Within PBEsol, PtTiGe in P$\bar{6}$m2 is found to have a volume of 15.1 Å³ per atom.